Calculated properties

With r2SCAN meta-GGA, we obtain for tetragonal Al2Na2K3RbH12 [P-4m2, No. 115] an energy to give off H2 of 1.11 eV per molecule and a mass that the first step gives off as H2 of 3.20 %.